Simulation summary

According to r2SCAN, La_Hf–W_Hf in monoclinic hafnia (remark: some electrons of La_Hf–W_Hf(-4) may be the host's own) has a charge-state transition level (4-/2-) referenced to the VBM of 4.67 eV.
At the r2SCAN level, La2Pt3Zn6 (No. 189) shows a calculated E_gap of 0.00 eV.